{"compound": "Fm-3m TiC(100) on Pm-3m Ca3PN(100), fit 2", "method": "r²SCAN+rVV10 with HSE06 band edges", "remark": "this method failed a lab check: a barrier's change between two metals on one substrate", "electron Schottky barrier [eV]": 1.44, "hole Schottky barrier [eV]": 0.181}
{"compound": "ZrPt3 on AlSb(110)", "method": "r²SCAN with HSE06 band edges", "remark": "this method failed its lab check", "electron Schottky barrier [eV]": 0.99, "hole Schottky barrier [eV]": 0.58}
{"compound": "NiS (11-20) deposited on CrN (100)", "method": "r²SCAN+rVV10 with HSE06 band edges", "remark": "this method failed a lab check: a barrier's change between two metals on one substrate", "electron Schottky barrier [eV]": 0.68, "hole Schottky barrier [eV]": 0.94}
{"compound": "Fm-3m Cu(110) on Fddd Sc2S3(001)", "method": "r²SCAN+rVV10 with HSE06 band edges", "remark": "this method failed a lab check: a barrier's change between two metals on one substrate", "electron Schottky barrier [eV]": 0.237, "hole Schottky barrier [eV]": 1.69}
{"compound": "NbAs2 (001) deposited on SrHfO3 (001)", "method": "r²SCAN+rVV10 with HSE06 band edges", "remark": "this method failed a lab check: a barrier's change between two metals on one substrate", "electron Schottky barrier [eV]": 1.25, "hole Schottky barrier [eV]": 4.49}
{"compound": "interface between amorphous Ti0.8Mg0.2O1.8 and GaN", "method": "r²SCAN with hybrid band edges", "remark": "a learned potential made the glass; this method failed a lab check: barrier for electrons", "electron injection barrier [eV]": 0.724}
{"compound": "RuAl (110) on an Al2O3 (11−20) (corundum structure) substrate", "method": "r²SCAN+rVV10 with HSE06 band edges", "electron Schottky barrier [eV]": 3.39}
{"compound": "Nb2GaC (0001) deposited on rhombohedral Al2O3 (0001)", "method": "r²SCAN+rVV10 with HSE06 band edges", "remark": "this method failed a lab check: a barrier's change between two metals on one substrate", "electron Schottky barrier [eV]": 3.74, "hole Schottky barrier [eV]": 4.45}